Simulation summary

Measurements on TbO2 (Fm-3m) find an ordered moment of 6.25 μB (for Tb). At the PBE level, fluorite-type TbO₂ (explicit 4f valence electrons) shows a site-resolved spin magnetic moment of Tb of 6.21 Bohr magnetons.